Bi2Ga4O9 [Pbam]; r2SCAN; cell volume (Z = 2) 392.7 Å³
In8As7Sb [No. 115]; GAM; cell volume 510.7 Å³; number of atoms in the cell 16